DFT (r2SCAN) gives Al1 Co2 Si1 (Fm-3m) a unit cell volume of 172.8 Å³ and a number of formula units Z of 4.

DFT (r2SCAN) predicts that C1 Pt4 Ta3 (P21/m) has a cell volume V of 472.0 Å³ and a number of atoms in the cell of 32.

DFT (r2SCAN) predicts that Hf1 Mg1 N4 Zr2 (I4/mmm) has a cell volume V (16 atoms) of 185.0 Å³.

DFT (r2SCAN) gives Al1 Br4 I2 Mg1 Tl1 (C2) a conventional cell volume (18 atoms) of 616.7 Å³ and a volume per atom of 34.26 Å³.